Calculated properties

Calculations on PbZnSeTe (space group R3m, #160) with r2SCAN meta-GGA yield a cell volume V (hexagonal axes) of 406.5 Å³, a number of formula units Z of 3 and a volume per atom of 33.88 Å³.

With MS2, we obtain for AlSiCN (space group P3m1, #156) a cell volume V of 41.80 Å³ and a number of atoms in the cell of 4.

Calculations on GeAsSe (space group Pnna, #52) with HSEsol yield a cell volume V of 618.7 Å³ and a number of formula units Z of 8.

Calculations on TiFeAl2 (space group P4/mmm, #123) with r2SCAN meta-GGA yield a cell volume V of 57.72 Å³ and a number of atoms in the cell of 4.

Calculations on Co3BeGa2 (space group P4/mmm) with r2SCAN meta-GGA yield a cell volume V of 63.24 Å³ and a number of formula units Z of 1.

Calculations on Sn2CGe (space group P6_3mc, #186) with PET-OMat-S (machine-learned potential) yield a cell volume V (8 atoms) of 182.4 Å³ and a volume per atom of 22.80 Å³.

Calculations on BeCd2Zn5Te8 (space group R3m, #160) with DFT (PBEsol) yield a cell volume V (hexagonal axes) of 1376 Å³ and a number of atoms in the cell of 48.

With OFR2, we obtain for Mn3Al (space group Fm-3m) (remark: not the ground state; doubtful) a cell volume V (16 atoms) of 184.6 Å³ and a volume per atom of 11.54 Å³.